[r2SCAN] Mg2I2O9 in Cm: unit cell volume (26 atoms) = 321.1 Å³
[EAM (force field)] Al12MoTaTi2 in P4/mmm (remark: doubtful: it relaxed to a cell whose proportions differ from the given one's by over 8%): unit cell volume = 270.0 Å³, number of atoms in the cell = 16
[r²SCAN+rVV10] Li2MgTeBr2 in Cmc21: unit cell volume = 670.6 Å³, number of formula units Z = 4, volume per atom = 27.94 Å³
[LDA] Zn4HgCdTe6 in P3m1: unit cell volume = 359.5 Å³, number of formula units Z = 1
[r2SCAN] BeMgSi in F-43m: unit cell volume (12 atoms) = 179.5 Å³
[MACE-MPA-0 (machine-learned potential)] InPtTi6 in Pm-3: unit cell volume = 133.7 Å³, number of formula units Z = 1, volume per atom = 16.71 Å³
[PBEsol] Fe2WTa3 in P4/mmm: unit cell volume = 89.38 Å³, number of formula units Z = 1, volume per atom = 14.90 Å³
[HSE06] Mo2O5 in P-1: unit cell volume (14 atoms) = 224.6 Å³
[r2SCAN] Co2Mg5Sc4 in P2/m: unit cell volume = 233.1 Å³, number of formula units Z = 1, volume per atom = 21.19 Å³
[r2SCAN] Ni3Bi in P63/mmc: unit cell volume = 110.8 Å³, number of formula units Z = 2
[SevenNet-l3i5 (machine-learned potential)] Ta2NbMo5 in I4/mmm: unit cell volume (16 atoms) = 266.8 Å³
[PBEsol] CaCs2I2Cl2 in I4/mmm: unit cell volume = 628.1 Å³, number of atoms in the cell = 14
[r²SCAN+rVV10] mercury(II) telluride in Pnma: unit cell volume (Z = 4) = 263.7 Å³
[PBE] CsCl-type thallous iodide in Pm-3m: unit cell volume = 78.04 Å³, number of formula units Z = 1, volume per atom = 39.02 Å³
[optB88-vdW] Ba2RuH6 in Fm-3m: unit cell volume = 516.4 Å³, number of formula units Z = 4
[LDA] cobalt thiophosphate in C2/m: unit cell volume = 328.0 Å³, number of formula units Z = 4